Calculated properties

Task: estimate the MACE-MPA-0 (machine-learned potential) result for Y2AsBr3 (space group P4/mmm).
Answer: conventional cell volume 188.0 Å³ and number of atoms in the cell 6

Q: What does r²SCAN give for ordered Cd$_{0.75}$Zn$_{0.25}$Te (space group Cmmm, No. 65)?
A: The cell volume is 442.1 Å³, the number of atoms in the cell is 16 and the volume per atom is 27.63 Å³.